Simulation summary

Sn5SbTe4 (space group I4/m) was studied in r²SCAN+rVV10, where its plasma frequency equals 3.91 eV, its rms Fermi velocity equals 6.96 ×10⁵ m/s, its resistivity times mean free path equals 24.9 ×10⁻¹⁶ Ω m², its lowest plasma frequency equals 3.65 eV, its highest plasma frequency equals 4.39 eV and its resistivity times mean free path along best axis equals 19.7 ×10⁻¹⁶ Ω m².
Within r²SCAN+U, Ba₉Ca₃La₄Fe₈O₃₀ (space group P1) is found to have an energy above hull of 0.0 meV/atom and a density of 5.71 g/cm³.
Au₃AsS₃ (space group R3c) (at 300 K) was studied in r2SCAN, where its lattice thermal conductivity (a) equals 0.85 W/(m K), its lattice thermal conductivity (b) equals 0.85 W/(m K) and its lattice thermal conductivity (c) equals 1.1 W/(m K).
MgHfIrIn (space group P4mm) was studied in r2SCAN, where its shear modulus equals 53.4 GPa, its Young's modulus equals 133 GPa, its Poisson ratio equals 0.25, its density equals 11.2 g/cm³, its hydrostatic bulk modulus equals 83.0 GPa and its universal anisotropy index equals 1.1.
Ba₂AuGa₃Al₄ (space group P4̄m2) was studied in r2SCAN, where its colour CIELAB (L*) equals 81, its colour CIELAB (a*) equals 0.00, its colour CIELAB (b*) equals 0.00 and its colour CIELAB (C*) equals 0.00.
Within r2SCAN, TiMnB (space group P-62m) is found to have an elastic constant (C11) of 422 GPa, an elastic constant (C12) of 85.7 GPa, an elastic constant (C13) of 106 GPa, an elastic constant (C33) of 317 GPa and an elastic constant (C44) of 179 GPa.
Within r2SCAN, Sc2Fe3Ru (space group P63/mmc) is found to have a shear modulus of 63 GPa.
Within r2SCAN, Mg2WB6 (space group P6/mmm) is found to have a plasma frequency of 4.58 eV, a rms Fermi velocity of 6.63 ×10⁵ m/s, a resistivity times mean free path of 16.3 ×10⁻¹⁶ Ω m², a lowest plasma frequency of 2.90 eV, a highest plasma frequency of 6.78 eV and a resistivity times mean free path along best axis of 7.56 ×10⁻¹⁶ Ω m².